First-principles data

PBEsol gives VWMoMn (P42/mmc) a unit cell volume of 108.8 Å³, a number of atoms in the cell of 8 and a volume per atom of 13.61 Å³.